Calculated properties

* InSbSeTe<sub>2</sub> (space group R3m): PBE+D3(BJ) cell volume V (hexagonal axes) 435.6 Å³, number of formula units Z 3
* TaIrCu<sub>2</sub> (space group I4/mmm): SCAN unit cell volume 107.8 Å³, number of formula units Z 2, volume per atom 13.47 Å³
* YAu<sub>2</sub> (space group Fd-3m): DFT (PBE) unit cell volume (Z = 8) 512.4 Å³
* LiBeN (space group P2<sub>1</sub>/c): DFT (r2SCAN) unit-cell volume (12 atoms) 100.8 Å³
* TaVGa (space group Imma): hybrid DFT (HSE06) unit cell volume (12 atoms) 180.9 Å³, volume per atom 15.08 Å³
* GeO<sub>2</sub> (space group R32): DFT (PBE) unit cell volume (hexagonal axes) 524.2 Å³, number of formula units Z 9
* TaTiW<sub>6</sub> (space group P4/mmm): MACE-MPA-0 (machine-learned potential) unit-cell volume 130.4 Å³, number of formula units Z 1, volume per atom 16.30 Å³
* ZrGeTe<sub>3</sub> (space group Pnma): DFT (r2SCAN) volume of the unit cell 671.6 Å³, number of atoms in the cell 20
* Ce<sub>3</sub>SnS<sub>8</sub> (space group Pm-3m): DFT (r2SCAN) unit-cell volume 279.7 Å³, number of formula units Z 1
* M'-type ErTaO<sub>4</sub>: DFT (PBEsol) unit-cell volume (12 atoms) 144.4 Å³, volume per atom 12.03 Å³
* Hg<sub>6</sub>Tl (space group P4/mmm): r2SCAN+rVV10 unit cell volume 188.9 Å³, number of atoms in the cell 7
* LiBiTe2 (space group R-3m): r2SCAN+rVV10 cell volume V (hexagonal axes) 351.5 Å³, number of atoms in the cell 12, volume per atom 29.29 Å³
* Zr<sub>5</sub>Ta<sub>3</sub>C<sub>4</sub> (space group Cm): HSE12s cell volume (24 atoms) 377.6 Å³
* Zn3HgS2Se2 (space group C2): Stillinger-Weber (force field) unit-cell volume 362.4 Å³, number of atoms in the cell 16, volume per atom 22.65 Å³
* VOCl (space group I4/m): r2SCAN+U unit cell volume 384.5 Å³, number of atoms in the cell 24
* CoCuAl<sub>4</sub> (space group R-3m): revTPSS cell volume (hexagonal axes, 18 atoms) 273.4 Å³, volume per atom 15.19 Å³
* InNi<sub>4</sub>Ga<sub>3</sub> (space group R-3m): MACE-MPA-0 (machine-learned potential) unit-cell volume (hexagonal axes) 320.3 Å³, number of formula units Z 3, volume per atom 13.35 Å³
* Al<sub>2</sub>TaC<sub>2</sub> (space group Immm): PET-OMAD-S (machine-learned potential) cell volume V 119.5 Å³, number of formula units Z 2, volume per atom 11.95 Å³
* ScPdCuSn (space group F-43m): MS-PBEl unit-cell volume 271.0 Å³, number of formula units Z 4, volume per atom 16.93 Å³
* AuAg<sub>3</sub>In<sub>2</sub> (space group Pm): DFT (r2SCAN) cell volume V (6 atoms) 114.6 Å³
* Ba2CdB2O6 (space group C2/m): DFT (PBEsol) conventional cell volume 294.4 Å³, number of formula units Z 2
* Sc<sub>2</sub>Ti<sub>2</sub>Ir<sub>3</sub> (space group C2/m): DFT (PBEsol) unit-cell volume 239.6 Å³, number of atoms in the cell 14
* CaZnSi (space group P63/mmc): optB88-vdW unit-cell volume 126.4 Å³, number of atoms in the cell 6
* MnCoS (space group F-43m): DFT (PBEsol) unit cell volume 153.0 Å³, number of formula units Z 4